Compound	Method	Remark	Static permittivity of the film's bulk crystal along the normal	Electronic permittivity of the film's bulk crystal along the normal
tetragonal IrO2(100) with a cubic CaF2(110) overlayer	r²SCAN+rVV10	this method missed its lab check	7.05	2.20